Computed values

formula  symmetry  system  method  remark  result
(110)-oriented HfZr2Ge surface  P42/n  -  DFT (PBEsol)  -  surface energy 1.9 J/m2
C4H16Ga2MnN4S4  C2/c  -  r2SCAN+rVV10 shifted to the HSE06 gap  -  refractive index at 589 nm (along b) 1.88; refractive index at 589 nm (at 25° from a) 1.88; refractive index at 589 nm (at 14° from c) 1.94
V4AlSn  P4/mmm  -  r2SCAN meta-GGA  -  nearest neighbours (V–V) 2.60 Å; nearest neighbours (V–Al) 2.72 Å; nearest neighbours (V–Sn) 2.83 Å
Ga5As3S3  Pmm2  mobile holes (h⁺)  HSE06 + SOC  -  Seebeck coefficient at 300 K (doping 1e+18 per cm³) 438 μV/K; Seebeck coefficient at 300 K (doping 1e+19 per cm³) 240 μV/K; Seebeck coefficient at 300 K (doping 1e+20 per cm³) 60 μV/K
Ti3Mg2  R-3m  -  r2SCAN meta-GGA  without LO-TO splitting  top optical phonon 300 cm-1
Ag2ScGaS4  I-4  -  r2SCAN meta-GGA  -  mean phonon frequency (Ag) 65 cm-1; mean phonon frequency (Sc) 225 cm-1; mean phonon frequency (Ga) 177 cm-1; mean phonon frequency (S) 247 cm-1
CuZrNbO5  P21/c  no spin  r2SCAN+rVV10  -  density 5.71 g/cm³; cohesive energy 6.64 eV/atom
Ga4GeO8(001)/Ba2SnO4(001) stack  -  -  r2SCAN+rVV10  -  work of separation 1.07 J/m²; shortest distance across 1.80 Å; interface dipole 2.42 eV
CsNaPbF6  P312  -  SevenNet-l3i5 (machine-learned potential)  -  lowest optical phonon at the zone centre (negative if imaginary) 49.89 cm⁻¹
SmCu2Si2  I4/mmm  -  r2SCAN meta-GGA  -  mean Bader basin volume (Sm) 17.6 Å³; mean Bader basin volume (Cu) 13.9 Å³; mean Bader basin volume (Si) 17.2 Å³
KFeO3  R-3m  -  r2SCAN meta-GGA  -  volume 13 Å³/atom
CsCdVO4  P21  -  r2SCAN meta-GGA  -  energy above hull 0.0 meV/atom; cohesive energy 4.73 eV/atom; density 4.37 g/cm³
Sr4SnTe5  I4/mmm  -  r2SCAN+rVV10  -  distance to the next valence band 1.07 eV
Ba(IO3)2·H2O  C2/c  -  HSEsol  -  calculated band gap 5.2 eV
Li2CrUSe4  P2/m  -  r2SCAN meta-GGA  -  electrons per atom (filled shells, Cr 3d) 4.7; band centre from the Fermi level (filled shells, Cr 3d) -2.57 eV; electrons per atom (filled shells, U 6d) 2.3; electrons per atom (filled shells, U 5f) 3.0; band centre from the Fermi level (filled shells, U 5f) -0.85 eV; electrons per atom (filled shells, Se 4p) 4.7
W2S3Se  P21/m  sheet, 2 layers  r2SCAN+D3(BJ)  -  cleavage energy 0.5 J/m2